DFT results

When the (11-1) surface of V5Te8 [C2/m] (ending in 2 Te over V2Te2) is calculated with r2SCAN+rVV10, the surface energy per unit area is 0.5 J m⁻².
We ran DFT (r2SCAN) on Bi5La3O12(100) surface [I-43m] (top layer half a plane of La2Bi4, then Bi) and found that its surface energy per unit area is 0.8 J m⁻².
When BiErO3(110) surface [Ibca] is calculated with r2SCAN+rVV10, the surface energy per unit area is 0.9 J m⁻².
We ran r2SCAN+rVV10 on Sn2Cd2Sb3P(100) surface [C2] and found that its surface energy per unit area is 0.6 J m⁻².